Calculated properties

With r2SCAN+rVV10, we obtain for LiLa2O2(PO4) [P2/c] a magnetic moment of 0.00 μB/atom.